First-principles data

At the r²SCAN, for the best-conducting or the mean polarisation level, Zn$_{2}$TiZr in P4/mmm, tetragonal (remark: above a zero of ε1 at 0.19 eV that is too damped to count) shows a lowest plasmon energy (best-conducting or mean polarization) of 15.21 eV.
According to r²SCAN, for the best-conducting or the mean polarisation, Cu$_{4}$Er$_{3}$Ge$_{4}$ in Immm, orthorhombic (remark: above a zero of ε1 at 1.09 eV that is too damped to count) has a lowest plasmon energy (best-conducting or mean polarization) of 16.08 eV.
At the r²SCAN, for the best-conducting or the mean polarisation level, AlPt$_{4}$La$_{2}$Si$_{3}$ in P-4m2, tetragonal (remark: above a zero of ε1 at 2.08 eV that is too damped to count) shows a lowest plasmon energy (best-conducting or mean polarization) of 15.62 eV.
According to r²SCAN, for the best-conducting or the mean polarisation, PdLi$_{2}$Ge in F-43m, cubic (wavelength: 633, thickness: 10) (remark: above a zero of ε1 at 2.91 eV that is too damped to count) has a lowest plasmon energy (best-conducting or mean polarization) of 14.23 eV.